Q: What does r2SCAN give for orthorhombic Ga2TaSbO8 (space group Cmmm) (at 300 K)?
A: The wavenumber below which vibrational modes carry 50% of the heat current is 91 1/cm and the wavenumber below which vibrational modes carry 90% of the heat current is 258 1/cm.

Task: estimate the r²SCAN+rVV10 result for tetragonal CuGaI4 (space group I-4) (at 300 K).
Answer: wavenumber below which vibrational modes carry 50% of the heat current 26 1/cm and wavenumber below which vibrational modes carry 90% of the heat current 55 1/cm

Task: estimate the r2SCAN result for Ag3Ga2AlSe6 (space group I-4) (at 300 K).
Answer: wavenumber below which vibrational modes carry 50% of the heat current 29 1/cm and wavenumber below which vibrational modes carry 90% of the heat current 96 1/cm

Task: estimate the r2SCAN result for Sr3Al2O6 (space group I4/mmm) (at 300 K).
Answer: wavenumber below which vibrational modes carry 50% of the heat current 92 1/cm and wavenumber below which vibrational modes carry 90% of the heat current 405 1/cm

Task: estimate the r²SCAN+U result for tetragonal FeTa2O6 (space group P42/mnm) (at 600 K).
Answer: wavenumber below which vibrational modes carry 50% of the heat current 72 1/cm and wavenumber below which vibrational modes carry 90% of the heat current 288 1/cm

Task: estimate the r2SCAN result for MgGeO3 ilmenite (at 300 K).
Answer: wavenumber below which vibrational modes carry 50% of the heat current 93 1/cm and wavenumber below which vibrational modes carry 90% of the heat current 277 1/cm

Q: What does r2SCAN give for trigonal Er2O2Se (space group P-3m1) (at 600 K)?
A: The wavenumber below which vibrational modes carry 50% of the heat current is 81 1/cm and the wavenumber below which vibrational modes carry 90% of the heat current is 144 1/cm.

Task: estimate the r2SCAN result for trigonal AgMgIrF6 (space group P-31c) (at 300 K).
Answer: wavenumber below which vibrational modes carry 50% of the heat current 45 1/cm and wavenumber below which vibrational modes carry 90% of the heat current 153 1/cm

Task: estimate the r2SCAN result for C40 TaSi2 (at 600 K).
Answer: wavenumber below which vibrational modes carry 50% of the heat current 71 1/cm and wavenumber below which vibrational modes carry 90% of the heat current 135 1/cm

Task: estimate the r²SCAN+U result for orthorhombic VO2 (space group Pbca) (at 600 K) (remark: These force constants put the top of the spectrum at 813 cm⁻¹, where frozen waves give 856, so the fit is doubtful).
Answer: wavenumber below which vibrational modes carry 50% of the heat current 103 1/cm and wavenumber below which vibrational modes carry 90% of the heat current 275 1/cm

Task: estimate the r2SCAN result for KReO4 (space group I41/a) (at 300 K).
Answer: wavenumber below which vibrational modes carry 50% of the heat current 32 1/cm

Q: What does r2SCAN give for pucherite (BiVO4) (at 300 K)?
A: The wavenumber below which vibrational modes carry 50% of the heat current is 99 1/cm and the wavenumber below which vibrational modes carry 90% of the heat current is 430 1/cm.

Task: estimate the r2SCAN result for AlB2-type CrB2 (at 600 K).
Answer: wavenumber below which vibrational modes carry 50% of the heat current 142 1/cm and wavenumber below which vibrational modes carry 90% of the heat current 559 1/cm

Task: estimate the r2SCAN result for ZnIn2SnO6 (space group R3) (at 600 K).
Answer: wavenumber below which vibrational modes carry 50% of the heat current 58 1/cm and wavenumber below which vibrational modes carry 90% of the heat current 158 1/cm

Q: What does r²SCAN+rVV10 give for RbAuBr2Cl2 (space group C2/c) (at 300 K)?
A: The wavenumber below which vibrational modes carry 50% of the heat current is 21 1/cm and the wavenumber below which vibrational modes carry 90% of the heat current is 54 1/cm.

Q: What does r²SCAN+U give for trigonal Mg2VO3 (space group P-3m1) (at 300 K)?
A: The wavenumber below which vibrational modes carry 50% of the heat current is 179 1/cm and the wavenumber below which vibrational modes carry 90% of the heat current is 344 1/cm.

Task: estimate the r²SCAN+rVV10 result for rhombohedral HfZr3S8 (space group R-3m) (at 300 K).
Answer: wavenumber below which vibrational modes carry 50% of the heat current 35 1/cm and wavenumber below which vibrational modes carry 90% of the heat current 128 1/cm

Task: estimate the r²SCAN+U result for rhombohedral NiMnF6 (space group R-3) (at 300 K).
Answer: wavenumber below which vibrational modes carry 50% of the heat current 71 1/cm and wavenumber below which vibrational modes carry 90% of the heat current 156 1/cm

Q: What does r2SCAN give for rhombohedral Mn2AlCr3S8 (space group R-3m) (at 300 K)?
A: The wavenumber below which vibrational modes carry 50% of the heat current is 61 1/cm and the wavenumber below which vibrational modes carry 90% of the heat current is 161 1/cm.

Task: estimate the r²SCAN+rVV10 result for hexagonal BaCaAs2 (space group P-6m2) (at 600 K).
Answer: wavenumber below which vibrational modes carry 50% of the heat current 53 1/cm and wavenumber below which vibrational modes carry 90% of the heat current 93 1/cm

Task: estimate the r2SCAN result for monoclinic ZnZrNb2O8 (space group P2) (at 600 K).
Answer: wavenumber below which vibrational modes carry 50% of the heat current 72 1/cm and wavenumber below which vibrational modes carry 90% of the heat current 330 1/cm

Task: estimate the r2SCAN result for low-temperature libethenite (Cu2(PO4)(OH)) (at 300 K).
Answer: wavenumber below which vibrational modes carry 50% of the heat current 53 1/cm and wavenumber below which vibrational modes carry 90% of the heat current 289 1/cm

Q: What does r²SCAN+rVV10 give for monoclinic Cs2Ag2PaTe4 (space group C2/m) (at 300 K)?
A: The wavenumber below which vibrational modes carry 50% of the heat current is 22 1/cm and the wavenumber below which vibrational modes carry 90% of the heat current is 62 1/cm.

Q: What does r²SCAN+rVV10 give for monoclinic Mg2Cd2TeSe3 (space group C2) (at 300 K)?
A: The wavenumber below which vibrational modes carry 50% of the heat current is 27 1/cm and the wavenumber below which vibrational modes carry 90% of the heat current is 68 1/cm.

Task: estimate the r2SCAN result for perovskite CsCdF3 (at 300 K).
Answer: wavenumber below which vibrational modes carry 50% of the heat current 75 1/cm and wavenumber below which vibrational modes carry 90% of the heat current 167 1/cm

Task: estimate the r²SCAN+U result for monoclinic Mg2Mn3O8 (space group C2/m) (at 300 K).
Answer: wavenumber below which vibrational modes carry 50% of the heat current 97 1/cm and wavenumber below which vibrational modes carry 90% of the heat current 222 1/cm

Task: estimate the r2SCAN result for cubic HfRuIrAl (space group F-43m) (at 300 K).
Answer: wavenumber below which vibrational modes carry 50% of the heat current 78 1/cm and wavenumber below which vibrational modes carry 90% of the heat current 153 1/cm

Q: What does r2SCAN give for KV5S8 (space group Cm) (at 300 K)?
A: The wavenumber below which vibrational modes carry 50% of the heat current is 61 1/cm and the wavenumber below which vibrational modes carry 90% of the heat current is 150 1/cm.

Task: estimate the r²SCAN+rVV10 result for orthorhombic BaGd2Te4 (space group Pnma) (at 300 K).
Answer: wavenumber below which vibrational modes carry 50% of the heat current 31 1/cm and wavenumber below which vibrational modes carry 90% of the heat current 81 1/cm

Task: estimate the r2SCAN result for CaBO2(OH) (space group P21/c) (at 300 K).
Answer: wavenumber below which vibrational modes carry 50% of the heat current 79 1/cm and wavenumber below which vibrational modes carry 90% of the heat current 208 1/cm

Task: estimate the r2SCAN result for La2(CN2)NCl (space group Cmmm) (at 600 K).
Answer: wavenumber below which vibrational modes carry 50% of the heat current 65 1/cm and wavenumber below which vibrational modes carry 90% of the heat current 253 1/cm

Task: estimate the r2SCAN result for Zr2RuPtSb2 (space group I-42d) (at 300 K).
Answer: wavenumber below which vibrational modes carry 50% of the heat current 61 1/cm and wavenumber below which vibrational modes carry 90% of the heat current 146 1/cm